Within PBE+D3, γ'-molybdenum monocarbide is found to have an isotropic shear modulus of 143 GPa, an isotropic Young's modulus of 378 GPa, an isotropic Poisson's ratio of 0.320, an elastic constant C11 of 524 GPa, an elastic constant C12 of 170 GPa and an elastic constant C13 of 330 GPa. In experiments on MoC (phase not stated), the Poisson's ratio is 0.2038 (298 K, sample density 7.60 g/cm3, not fully dense).